First-principles data

TiGeSi (space group Cmmm); rev-vdW-DF2; volume of the unit cell (Z = 4): 186.3 Å³
Mg2SrN2 (space group P-3m1, #164); r2SCAN; volume of the conventional unit cell: 71.66 Å³; number of formula units Z: 1; volume per atom: 14.33 Å³
Th6Mn23-type Co23Hf6; r2SCAN; unit cell volume: 1487 Å³; number of formula units Z: 4; volume per atom: 12.82 Å³
Ga4Zn3Ca2Ge (space group P-4m2, #115); r2SCAN; unit cell volume (10 atoms): 190.4 Å³